First-principles data

We ran AM05 on CrPd₆Zn (space group P4/mmm) (spin spiral with a rotation angle of 120°) (remark: doubtful) and found that its total energy with respect to the solution started from parallel spins is -37.02 meV per Cr atom.